V₂WRu₃ (space group P4/mmm)
functional: DFT-r2SCAN
unit cell volume (6 atoms): 82.98 Å³

Al₄C₂Ge (space group R3m)
functional: PET-MAD-S 1.6 (machine-learned potential)
unit cell volume (hexagonal axes, Z = 3): 293.6 Å³

AgSe5 (space group Cc)
functional: r2SCAN+rVV10
unit cell volume: 666.5 Å³
number of formula units Z: 4

AgBiS2 (space group P4mm)
functional: PBEsol+D3
unit cell volume (Z = 1): 86.39 Å³
volume per atom: 21.60 Å³

Rb3Ca(PO4)2 (space group C2/m)
functional: DFT-r2SCAN
unit cell volume: 451.6 Å³
number of formula units Z: 2
volume per atom: 16.13 Å³

TiZr₃S₈ (space group R3̄m)
functional: DFT-PBEsol
unit cell volume (hexagonal axes): 781.8 Å³
number of formula units Z: 3

Hf₅Ga₃ (space group P6₃/mcm)
functional: DFT-r2SCAN
unit cell volume: 310.6 Å³
number of atoms in the cell: 16

NbW3 (space group P4/mmm)
functional: DFT-PBEsol
unit cell volume: 64.28 Å³
number of atoms in the cell: 4